La3Ag2Zn2 in Immm, no. 71 by DFT (r2SCAN) → energy above hull (E_hull) 23 meV per atom, energy of cohesion 3.23 eV per atom, density of states at the Fermi level 0.75 per eV per atom, bare electronic specific heat coefficient γ 12.39 mJ/(mol K²), ρ_calc 6.99 g/cm3
Cu4SeS3 in Pmn21 by DFT (r2SCAN) → energy above hull (E_hull) 33 meV per atom, energy of cohesion 3.61 eV per atom, density of states at the Fermi level 0.75 per eV per atom, bare electronic specific heat coefficient γ 14.08 mJ/(mol K²), ρ_calc 4.98 g/cm3
TiNbCu in P4/nmm by DFT (r2SCAN) → energy above hull (E_hull) 21 meV per atom, energy of cohesion 5.08 eV per atom, density of states at the Fermi level 0.88 per eV per atom, bare electronic specific heat coefficient γ 6.24 mJ/(mol K²), ρ_calc 7.33 g/cm3
CaZnGe in Pnma by DFT (r2SCAN) → energy above hull (E_hull) 29 meV per atom, energy of cohesion 3.07 eV per atom, density of states at the Fermi level 0.11 per eV per atom, bare electronic specific heat coefficient γ 0.81 mJ/(mol K²), ρ_calc 4.85 g/cm3
LaRhAsO in P4/nmm, no. 129 by DFT (r2SCAN) → energy above hull (E_hull) 0.0 meV per atom, energy of cohesion 5.94 eV per atom, density of states at the Fermi level 0.38 per eV per atom, bare electronic specific heat coefficient γ 3.60 mJ/(mol K²), ρ_calc 7.56 g/cm3
Mg12PtIn3 in P4/mmm, no. 123 by DFT (r2SCAN) → energy above hull (E_hull) 37 meV per atom, energy of cohesion 2.29 eV per atom, density of states at the Fermi level 0.38 per eV per atom, bare electronic specific heat coefficient γ 14.4 mJ/(mol K²), ρ_calc 4.11 g/cm3, energy of formation including the spin-orbit interaction -0.197 eV per atom
Ba2MgSn7 in P-4m2, no. 115 by DFT (r2SCAN) → energy above hull (E_hull) 104 meV per atom, energy of cohesion 3.22 eV per atom, density of states at the Fermi level 0.38 per eV per atom, bare electronic specific heat coefficient γ 9.0 mJ/(mol K²), ρ_calc 5.74 g/cm3, energy of formation including the spin-orbit interaction -0.355 eV per atom
ScZr3Co4 in Pmmm, no. 47 by DFT (r2SCAN) → energy above hull (E_hull) 1 meV per atom, energy of cohesion 5.33 eV per atom, density of states at the Fermi level 0.48 per eV per atom, bare electronic specific heat coefficient γ 9.12 mJ/(mol K²), ρ_calc 7.05 g/cm3
Sr2Au4ZnGa3 in P-4m2, no. 115 by DFT (r2SCAN) → energy above hull (E_hull) 0.0 meV per atom, energy of cohesion 3.35 eV per atom, density of states at the Fermi level 0.49 per eV per atom, bare electronic specific heat coefficient γ 11.6 mJ/(mol K²), ρ_calc 9.63 g/cm3, energy of formation including the spin-orbit interaction -0.637 eV per atom
Hf4CP2N in P-3m1, no. 164 by DFT (r2SCAN) → energy above hull (E_hull) 97 meV per atom, energy of cohesion 6.98 eV per atom, density of states at the Fermi level 0.33 per eV per atom, bare electronic specific heat coefficient γ 6.16 mJ/(mol K²), ρ_calc 11.2 g/cm3, energy of formation including the spin-orbit interaction -1.403 eV per atom
CaAg2SiTe4 in I222, no. 23 by r2SCAN+rVV10 → energy above hull (E_hull) 70 meV per atom, energy of cohesion 3.40 eV per atom, density of states at the Fermi level 0.03 per eV per atom, bare electronic specific heat coefficient γ 0.56 mJ/(mol K²), ρ_calc 5.62 g/cm3, energy of formation including the spin-orbit interaction -0.467 eV per atom
LiMgGe in Pmmn, no. 59 by DFT (r2SCAN) → energy above hull (E_hull) 29 meV per atom, energy of cohesion 2.72 eV per atom, density of states at the Fermi level 0.14 per eV per atom, bare electronic specific heat coefficient γ 0.99 mJ/(mol K²), ρ_calc 3.31 g/cm3